Simulation summary

With r²SCAN, we obtain for Al6GaZn (space group P4/mmm) an elastic constant (C11) of 135 GPa, an elastic constant (C12) of 62.0 GPa, an elastic constant (C13) of 62.7 GPa, an elastic constant (C33) of 133 GPa, an elastic constant (C44) of 34.8 GPa and an elastic constant (C66) of 34.9 GPa. With r²SCAN, we obtain for YAuSe2 (space group Ima2) an elastic constant (C44) of 11.2 GPa, an elastic constant (C55) of 20.5 GPa and an elastic constant (C66) of 48.8 GPa.